Computed values

Formula	Symmetry	Theory	Result
monoclinic Ni1 O6 Si1 W1	P2	r²SCAN+U	unit cell volume 851.0 Å³; number of formula units Z 8
alpha-Sc	-	DFT (PBEsol)	unit-cell volume 47.15 Å³; number of atoms in the cell 2
MgCu2Zn	Fm-3m	PET-OMAD-S (machine-learned potential)	cell volume (16 atoms) 214.9 Å³
MgHfCo2	P4/mmm	r2SCAN meta-GGA	volume of the conventional unit cell 60.24 Å³; number of atoms in the cell 4
tetragonal Nb1 O6 Pb2 Ru1	P4/mcc	DFT (PBE)	unit cell volume 261.6 Å³; number of atoms in the cell 20; volume per atom 13.08 Å³
tetragonal Au1 Cu1 Hf2	P4/mmm	WC	volume of the conventional unit cell (4 atoms) 71.12 Å³
monoclinic Ga2 O5 Ru1	P2/m	r2SCAN meta-GGA	volume of the conventional unit cell 691.8 Å³; number of atoms in the cell 64
trigonal C4 Ge2 Hf1 Si5	P3m1	PET-MAD-S 1.6 (machine-learned potential)	cell volume (Z = 1) 170.4 Å³; volume per atom 14.20 Å³
rhombohedral Bi1 Cu1 O2	R-3m	DFT (PBE)	cell volume V (hexagonal axes, Z = 3) 163.4 Å³
orthorhombic Au1 Cs1 Te2 Zn1	Cmme	PET-MAD-S 1.6 (machine-learned potential)	unit cell volume 696.4 Å³; number of formula units Z 4
tetragonal Ag2 Cd4 Pt1 Rh1	P4/mmm	r²SCAN+rVV10	cell volume (8 atoms) 138.8 Å³
trigonal Br6 Rb1 Sn1 V1	P312	r²SCAN+U+rVV10	volume of the conventional unit cell (9 atoms) 316.0 Å³
orthorhombic B7 In1 N8	Cmm2	rev-vdW-DF2	unit cell volume 314.8 Å³; number of formula units Z 2
orthorhombic Ni5 Pd4 Zr3	Amm2	r2SCAN meta-GGA	cell volume V (Z = 4) 687.4 Å³
orthorhombic Ru2 Ta1 Ti1	Pmma	DFT (PBEsol)	volume of the conventional unit cell (8 atoms) 118.3 Å³
halite (NaCl)	-	DFT (PBEsol)	unit cell volume 176.4 Å³; number of atoms in the cell 8
orthorhombic Si1 V5	Cmmm	r2SCAN meta-GGA	unit-cell volume (12 atoms) 156.2 Å³; volume per atom 13.02 Å³
monoclinic Fe4 Ga2 O9	Cc	r²SCAN+U	unit cell volume 600.6 Å³; number of formula units Z 4
monoclinic Co1 Ge2 Ni2 Pt1 Si2	Pm	PET-OMat-S (machine-learned potential)	volume of the conventional unit cell 108.9 Å³; number of formula units Z 1; volume per atom 13.62 Å³
Sillén X1 phase BaBiO2Br	-	r2SCAN meta-GGA	unit-cell volume (20 atoms) 467.2 Å³; volume per atom 23.36 Å³
tetragonal Ag1 Ti2	I4/mmm	DFT (PBEsol)	unit cell volume 99.60 Å³; number of atoms in the cell 6
tetragonal Co1 Hf2	I4/mcm	HSE06 hybrid DFT	volume of the unit cell 215.2 Å³; number of formula units Z 4
cubic Ba4 Cu3 O9 Sc1	Pm-3n	r2SCAN meta-GGA	volume of the unit cell (Z = 2) 500.1 Å³
trigonal Al1 In1 Mo2 O8	P-3m1	PET-MAD-S 1.6 (machine-learned potential)	unit cell volume 194.2 Å³; number of atoms in the cell 12